Calculated properties

- Hf6In2N (space group Fm-3m): r2SCAN meta-GGA hull distance 71 meV/atom, cohesive energy (E_coh) 5.85 eV per atom, N(EF) 0.99 per eV per atom, band value of the electronic specific heat coefficient 21.06 mJ/(mol K²), density ρ 12.45 g/cm³, formation enthalpy with spin-orbit coupling -0.548 eV per atom
- Cu3Au-type Ir3Ti: PBEsol+DMFT γel 7.052 mJ/(mol K²)
- B2 RuTi (space group Pm-3m), under uniaxial strain of -1.5% in the [111] direction, other dimensions fixed: PBEsol+DMFT γel 1.316 mJ/(mol K²)
- MnCuLa2S5 (space group Cmc21): r2SCAN meta-GGA hull distance 43 meV/atom, cohesive energy (E_coh) 4.99 eV per atom, N(EF) 0.35 per eV per atom, band value of the electronic specific heat coefficient 7.38 mJ/(mol K²), density ρ 4.93 g/cm³
- CrMo2W2C5 (space group Pm), Amm2 ordering, 25% unlike pairs: PBEsol+DMFT γel 5.01 mJ/(mol K²)
- SnInFe3S2 (space group R-3m): r2SCAN meta-GGA hull distance 126 meV/atom, cohesive energy (E_coh) 3.89 eV per atom, N(EF) 0.34 per eV per atom, band value of the electronic specific heat coefficient 5.53 mJ/(mol K²), density ρ 6.51 g/cm³, formation enthalpy with spin-orbit coupling -0.242 eV per atom
- TlNiO3 (space group Pnma): PBEsol+DMFT γel 11.230 mJ/(mol K²)
- Sr2RuCdO6 (space group C2/m): PBEsol+DMFT γel 77.26 mJ/(mol K²)
- Pd2WNbSi2 (space group P21/m): PBEsol+DMFT γel 5.772 mJ/(mol K²)
- Nb2Ta5 (space group R-3m): PBEsol+DMFT γel 23.023 mJ/(mol K²)
- Al4Mo (100) surface (space group I4/m), 6.5 Å slab: PBEsol+DMFT γel 8.285 mJ/(mol K²)
- MgSr3O (space group Pm-3m): PET-OMAD-S (machine-learned potential) lowest zone-center optical phonon frequency (negative if imaginary) 91.09 cm⁻¹, average linear thermal expansion coefficient at 300 K 23.69 ppm/°C, Gruneisen gamma at 300 K 1.895, heat capacity at constant pressure (300 K) 125.10 J/(mol K), entropy (298.15 K) 200.25 J/(mol K)
- NiCa (space group P63/mmc): r2SCAN+rVV10 hull distance 7 meV/atom, cohesive energy (E_coh) 3.65 eV per atom, N(EF) 0.67 per eV per atom, band value of the electronic specific heat coefficient 3.14 mJ/(mol K²), density ρ 3.37 g/cm³
- AuSn with 4/10 substitution of Au atoms by Zn and 4/10 substitution of Sn atoms by Al: r2SCAN meta-GGA (remark: it fails the test of stability) volume change vs. the unreacted elements 5.14 %, formation enthalpy -0.1633 eV/atom, energy relative to competing phases 0.0980 eV/atom
- Ca2AgZn (space group Amm2): r2SCAN meta-GGA hull distance 10 meV/atom, cohesive energy (E_coh) 2.40 eV per atom, N(EF) 0.63 per eV per atom, band value of the electronic specific heat coefficient 5.92 mJ/(mol K²), density ρ 3.96 g/cm³
- Nb4GeC2Sb (space group P-6m2): PBEsol+DMFT γel 12.568 mJ/(mol K²)
- Ir2Sc3Si4 (space group Pnma): r2SCAN meta-GGA hull distance 2 meV/atom, cohesive energy (E_coh) 6.03 eV per atom, N(EF) 0.38 per eV per atom, band value of the electronic specific heat coefficient 8.01 mJ/(mol K²), density ρ 7.14 g/cm³, formation enthalpy with spin-orbit coupling -1.025 eV per atom
- TaZr3 (space group Cmcm): r2SCAN meta-GGA hull distance 126 meV/atom, cohesive energy (E_coh) 6.13 eV per atom, N(EF) 0.83 per eV per atom, band value of the electronic specific heat coefficient 7.80 mJ/(mol K²), density ρ 8.63 g/cm³, formation enthalpy with spin-orbit coupling 0.123 eV per atom
- GaMnRu2 (space group P4/mmm): r2SCAN meta-GGA hull distance 57 meV/atom, cohesive energy (E_coh) 4.95 eV per atom, N(EF) 0.50 per eV per atom, band value of the electronic specific heat coefficient 4.68 mJ/(mol K²), density ρ 10.18 g/cm³
- B12O15N2 (space group R32): r2SCAN, quasi-harmonic to first order, at constant pressure, with the electrons' part, if any heat capacity at constant pressure at 300 K (r2SCAN) 348 J/(mol K)
- blödite-type Na2Mn(SO4)2·4H2O: r2SCAN+U vibrational entropy at 50 K 32 J/(mol K), vibrational entropy at 100 K 115 J/(mol K), vibrational entropy at 200 K 268 J/(mol K), vibrational entropy at 298 K 392 J/(mol K), vibrational entropy at 600 K 680 J/(mol K), vibrational entropy at 1000 K 938 J/(mol K)
- WCaN3 (space group C2/m): r2SCAN, harmonic, at constant volume CV(298 K) from r2SCAN harmonic phonons 91.0 J/(mol K)
- Li2C6H4O8S2·2H2O (space group P-1): r2SCAN+rVV10 CV at 50 K 48 J/(mol K), CV at 100 K 123 J/(mol K), CV at 200 K 249 J/(mol K), CV at 298 K 339 J/(mol K), CV at 600 K 496 J/(mol K), CV at 1000 K 582 J/(mol K)
- NH4LiBeF4 (space group Pna21): r2SCAN meta-GGA CV at 50 K 30 J/(mol K), CV at 100 K 70 J/(mol K), CV at 200 K 124 J/(mol K), CV at 298 K 154 J/(mol K), CV at 600 K 199 J/(mol K), CV at 1000 K 228 J/(mol K)
- Pt4Ru5 (space group I4/mmm), uniaxial strain ε = +2% along [110]: PBEsol+DMFT γel 21.951 mJ/(mol K²)
- NbV2Se4Te2 (space group P3m1), on the lattice of NbMo2Se4Te2: PBEsol+DMFT γel 45.765 mJ/(mol K²)
- In2Pt3Pd3 (space group Pmmm): r2SCAN meta-GGA hull distance 10 meV/atom, cohesive energy (E_coh) 4.73 eV per atom, N(EF) 0.76 per eV per atom, band value of the electronic specific heat coefficient 14.24 mJ/(mol K²), density ρ 14.64 g/cm³, formation enthalpy with spin-orbit coupling -0.443 eV per atom
- W3TiC2Si2 (space group P3m1): PBEsol+DMFT γel 7.672 mJ/(mol K²)
- GaZn2Pt3 (space group P-3m1): r2SCAN meta-GGA hull distance 86 meV/atom, cohesive energy (E_coh) 4.38 eV per atom, N(EF) 0.42 per eV per atom, band value of the electronic specific heat coefficient 5.88 mJ/(mol K²), density ρ 15.15 g/cm³, formation enthalpy with spin-orbit coupling -0.534 eV per atom
- Pd7Ca2 (space group R-3m): r2SCAN meta-GGA hull distance 0.0 meV/atom, cohesive energy (E_coh) 4.16 eV per atom, N(EF) 0.77 per eV per atom, band value of the electronic specific heat coefficient 16.29 mJ/(mol K²), density ρ 8.38 g/cm³
- GeS2 (space group Ibam): r2SCAN+rVV10, harmonic r2SCAN ratio of the top to the bottom of the first phonon gap (1 if gapless) 1.18, DFT-r2SCAN zero point energy 43.5 meV/atom, lattice vibrational entropy (r2SCAN, T = 298 K) 91.2 J/(mol K); vs lab value: GeS2 (orthorhombic, Fdd2): standard entropy = 87.4 J/(mol K) (298 K)
- 1T-TiSe2 (space group P-3m1): PBEsol+DMFT γel 1.707 mJ/(mol K²)